| formula | symmetry | method | magnetic moment [μB per atom] |
|---|---|---|---|
| Mg2IrO4 | C2221 | r2SCAN meta-GGA | 0.00 |
| rubidium neptunium plutonium selenide Rb4Np3PuSe8 | R-3m, rhombohedral | r2SCAN+rVV10 | 1.06 |